r²SCAN predicts that AcAlF6 in R-3m has a nearest-neighbour bond length d(Al–F) of 1.80 Å and a nearest-neighbour bond length d(Ac–F) of 2.65 Å. r²SCAN predicts that Heusler Cu2HfAl has an enthalpy of formation of -0.36 eV/atom. r2SCAN+rVV10 predicts that CaAl2Se4 in I422 has a V/N of 24.9 Å3/atom. r²SCAN gives Sr3Ru4O12 in I4/mmm, tetragonal a magnetic polarization J of 0.50 T and a degree of spin polarisation at the Fermi energy of -86 %. r²SCAN predicts that Rb3Hg2F9 in P-3m1 has an energy above hull (E_hull) of 46 meV per atom, an E_coh of 2.82 eV/atom, a density of 5.34 g/cm³ and a formation energy with SOC of -2.031 eV/atom. r2SCAN+rVV10 with HSE06 band edges gives a tellurium-site vacancy (V_Te) in Zn2TeSe in R3m, rhombohedral (growth conditions giving the lowest defect formation energy) a formation energy (EF = Eg/2) of 2.02 eV. HSE predicts that C5H8N6OS2 in P-1 has a calculated minimum direct band gap of 3.11 eV and a calculated band gap including spin-orbit coupling of 3.07 eV. r²SCAN predicts that Sm3(BO3)S3 in P-1, triclinic (600 K) has a cutoff frequency for 50% of the phonon heat transport in 100 nm grains of 53 1/cm and a cutoff frequency for 90% of the phonon heat transport in 100 nm grains of 133 1/cm. HSE gives FeRh2Al8 in Immm, orthorhombic (remark: not the ground state) a density of states N(E) averaged over approximately EF ± 0.4 eV of 0.171 states/eV per atom, a spin polarization near the Fermi level of 28.66 % and a largest local magnetic moment (spin contribution) of 2.192 μ_B. r²SCAN gives Nb3B2 in P4/mbm a Re εr at 633 nm wavelength of 3.8 and an imaginary part of the relative permittivity at 633 nm of 25. r2SCAN+U predicts that EuAg2SnS4 in I222, orthorhombic has an antiferromagnetic-to-paramagnetic transition temperature of 4.7 K, a mean-field ordering temperature of 6.1 K, a paramagnetic Curie temperature θp of -6.2 K, a spin wave (SW) bandwidth WSW of 0.47 meV and a maximum magnon velocity v_max of 0.27 km s⁻¹. Boltzmann equation in r2SCAN gives Be2Al2O5 in Cm, monoclinic (temperature: 300) an average lattice thermal conductivity at 300 K (r2SCAN) of 30.1 W/m·K, a smallest eigenvalue of the κL tensor at 300 K (r2SCAN-BTE) of 15.60 W/m·K, a max-to-min anisotropy ratio of the phonon thermal conductivity at 300 K from r²SCAN BTE calculations of 2.67, an average frequency-normalised phonon linewidth at 300 K (Boltzmann transport, r2SCAN) of 1.00 % and a proportion of κL due to wave-like phonon tunnelling at 300 K (Boltzmann equation, r2SCAN) of 1.00 %.